{"compound": "Ge/Cd₀.₄₃₇₅Mg₀.₅₆₂₅S₀.₈₁₂₅Se₀.₁₈₇₅ on a (110) Ge substrate", "method": "HSE06 with spin–orbit coupling", "remark": "this method failed a lab check: barrier for electrons", "CBO (Cd₀.₄₃₇₅Mg₀.₅₆₂₅S₀.₈₁₂₅Se₀.₁₈₇₅ − Ge) [eV]": 0.00838}
{"compound": "InAs/Al0.9375Ga0.0625As0.375Sb0.625 on AlSb(001)", "method": "HSE06 with spin–orbit coupling", "CBO (Al₀.₉₃₇₅Ga₀.₀₆₂₅As₀.₃₇₅Sb₀.₆₂₅ − InAs) [eV]": 1.14, "VBO (InAs − Al₀.₉₃₇₅Ga₀.₀₆₂₅As₀.₃₇₅Sb₀.₆₂₅) [eV]": -0.0998, "theoretical energy gap of InAs [eV]": 0.175, "theoretical energy gap of Al₀.₉₃₇₅Ga₀.₀₆₂₅As₀.₃₇₅Sb₀.₆₂₅ [eV]": 1.21}
{"compound": "GaSb/In₀.₈₇₅Al₀.₁₂₅As₀.₃₇₅Sb₀.₆₂₅ on a (001) GaSb substrate", "method": "HSE06 with spin–orbit coupling", "CBO (In₀.₈₇₅Al₀.₁₂₅As₀.₃₇₅Sb₀.₆₂₅ − GaSb) [eV]": -0.422, "VBO (GaSb − In₀.₈₇₅Al₀.₁₂₅As₀.₃₇₅Sb₀.₆₂₅) [eV]": 0.0710, "theoretical energy gap of GaSb [eV]": 0.589, "theoretical energy gap of In₀.₈₇₅Al₀.₁₂₅As₀.₃₇₅Sb₀.₆₂₅ [eV]": 0.238}
{"compound": "SrₓCa₁₋ₓSnO₃ (x = 0.5)/BaₓSr₁₋ₓGeO₃ (x = 0.5) on a (001) SrTiO₃ substrate", "method": "a dielectric-dependent hybrid with spin–orbit coupling", "remark": "this method failed a lab check: barrier for electrons", "CBO (Ba₀.₅Sr₀.₅GeO₃ − Sr₀.₅Ca₀.₅SnO₃) [eV]": -2.707}
{"compound": "CaZrO3/La0.5Y0.5InO3 on La0.5Y0.5InO3(001)", "method": "a dielectric-dependent hybrid with spin–orbit coupling", "remark": "this method failed a lab check: barrier for electrons", "CBO (La₀.₅Y₀.₅InO₃ − CaZrO₃) [eV]": -0.703}
{"compound": "InₓAl₁₋ₓN (x = 0.375)/AlₓGa₁₋ₓN (x = 0.25) on a (0001) ZnO substrate", "method": "HSE06 with spin–orbit coupling", "CBO (Al₀.₂₅Ga₀.₇₅N − In₀.₃₇₅Al₀.₆₂₅N) [eV]": 0.571, "theoretical energy gap of Al₀.₂₅Ga₀.₇₅N [eV]": 3.445}
{"compound": "β-(AlₓGa₁₋ₓ)₂O₃ (x = 0.125)/β-AlInₓGa₁₋ₓO₃ (x = 0.5) on a (010) β-Al₀.₂₅Ga₁.₇₅O₃ substrate", "method": "a dielectric-dependent hybrid with spin–orbit coupling", "CBO (β-AlIn₀.₅Ga₀.₅O₃ − β-Al₀.₂₅Ga₁.₇₅O₃) [eV]": -0.236, "theoretical energy gap of β-Al₀.₂₅Ga₁.₇₅O₃ [eV]": 5.31, "theoretical energy gap of β-AlIn₀.₅Ga₀.₅O₃ [eV]": 5.16}
{"compound": "β-(AlₓGa₁₋ₓ)₂O₃ (x = 0.75)/β-AlGaO₃ on a (2̄01) β-AlGaO₃ substrate", "method": "a dielectric-dependent hybrid with spin–orbit coupling", "CBO (β-AlGaO₃ − β-Al₁.₅Ga₀.₅O₃) [eV]": -0.396, "theoretical energy gap of β-Al₁.₅Ga₀.₅O₃ [eV]": 6.93, "theoretical energy gap of β-AlGaO₃ [eV]": 6.33}
{"compound": "CdS₁₋ₓTeₓ (x = 0.875)/CdₓMg₁₋ₓTe (x = 0.75) on a (001) CdS₀.₁₂₅Te₀.₈₇₅ substrate", "method": "HSE06 with spin–orbit coupling", "CBO (Cd₀.₇₅Mg₀.₂₅Te − CdS₀.₁₂₅Te₀.₈₇₅) [eV]": 0.427, "VBO (CdS₀.₁₂₅Te₀.₈₇₅ − Cd₀.₇₅Mg₀.₂₅Te) [eV]": 0.080, "theoretical energy gap of CdS₀.₁₂₅Te₀.₈₇₅ [eV]": 1.146, "theoretical energy gap of Cd₀.₇₅Mg₀.₂₅Te [eV]": 1.653}
{"compound": "InSb/InₓAl₁₋ₓSb (x = 0.75) on a (110) InP₀.₁₈₇₅Sb₀.₈₁₂₅ substrate", "method": "HSE06 with spin–orbit coupling", "CBO (In₀.₇₅Al₀.₂₅Sb − InSb) [eV]": 0.223, "theoretical energy gap of In₀.₇₅Al₀.₂₅Sb [eV]": 0.553}
{"compound": "Si₁₋ₓGeₓ (x = 0.25)/Ge on a (001) Si₀.₂₅Ge₀.₇₅ substrate", "method": "HSE06 with spin–orbit coupling", "CBO (Ge − Si₀.₇₅Ge₀.₂₅) [eV]": 0.531, "VBO (Si₀.₇₅Ge₀.₂₅ − Ge) [eV]": -0.531, "theoretical energy gap of Si₀.₇₅Ge₀.₂₅ [eV]": 0.704, "theoretical energy gap of Ge [eV]": 0.704}
{"compound": "InP/In₀.₈₁₂₅Al₀.₁₈₇₅As₀.₉₃₇₅P₀.₀₆₂₅ on a (001) InP substrate", "method": "HSE06 with spin–orbit coupling", "CBO (In₀.₈₁₂₅Al₀.₁₈₇₅As₀.₉₃₇₅P₀.₀₆₂₅ − InP) [eV]": -0.182, "VBO (InP − In₀.₈₁₂₅Al₀.₁₈₇₅As₀.₉₃₇₅P₀.₀₆₂₅) [eV]": -0.401, "theoretical energy gap of InP [eV]": 1.384, "theoretical energy gap of In₀.₈₁₂₅Al₀.₁₈₇₅As₀.₉₃₇₅P₀.₀₆₂₅ [eV]": 0.801}
{"compound": "Zn0.5Cd0.5Se0.75Te0.25/Hg0.25Zn0.5625Cd0.1875Se on InP(001)", "method": "HSE06 with spin–orbit coupling", "CBO (Hg₀.₂₅Zn₀.₅₆₂₅Cd₀.₁₈₇₅Se − Zn₀.₅Cd₀.₅Se₀.₇₅Te₀.₂₅) [eV]": -0.397, "VBO (Zn₀.₅Cd₀.₅Se₀.₇₅Te₀.₂₅ − Hg₀.₂₅Zn₀.₅₆₂₅Cd₀.₁₈₇₅Se) [eV]": 0.236, "theoretical energy gap of Zn₀.₅Cd₀.₅Se₀.₇₅Te₀.₂₅ [eV]": 1.446, "theoretical energy gap of Hg₀.₂₅Zn₀.₅₆₂₅Cd₀.₁₈₇₅Se [eV]": 1.285}
{"compound": "AlₓGa₁₋ₓAs (x = 0.5625)/AlP₁₋ₓSbₓ (x = 0.375) on a (001) GaAs substrate", "method": "HSE06 with spin–orbit coupling", "CBO (AlP₀.₆₂₅Sb₀.₃₇₅ − Al₀.₅₆₂₅Ga₀.₄₃₇₅As) [eV]": -0.362, "VBO (Al₀.₅₆₂₅Ga₀.₄₃₇₅As − AlP₀.₆₂₅Sb₀.₃₇₅) [eV]": -0.296, "theoretical energy gap of Al₀.₅₆₂₅Ga₀.₄₃₇₅As [eV]": 1.96, "theoretical energy gap of AlP₀.₆₂₅Sb₀.₃₇₅ [eV]": 1.30}
{"compound": "LaScO₃/LaₓBi₁₋ₓLuO₃ (x = 0.5) on a (001) La₀.₅Bi₀.₅LuO₃ substrate", "method": "a dielectric-dependent hybrid with spin–orbit coupling", "remark": "this method failed a lab check: barrier for electrons", "CBO (La₀.₅Bi₀.₅LuO₃ − LaScO₃) [eV]": -1.30}
{"compound": "HgₓCd₁₋ₓS (x = 0.1875)/HgₓMg₁₋ₓSe (x = 0.1875) on a (001) InP substrate", "method": "HSE06 with spin–orbit coupling", "CBO (Hg₀.₁₈₇₅Mg₀.₈₁₂₅Se − Hg₀.₁₈₇₅Cd₀.₈₁₂₅S) [eV]": 0.739, "VBO (Hg₀.₁₈₇₅Cd₀.₈₁₂₅S − Hg₀.₁₈₇₅Mg₀.₈₁₂₅Se) [eV]": -0.0107, "theoretical energy gap of Hg₀.₁₈₇₅Cd₀.₈₁₂₅S [eV]": 1.73, "theoretical energy gap of Hg₀.₁₈₇₅Mg₀.₈₁₂₅Se [eV]": 2.46}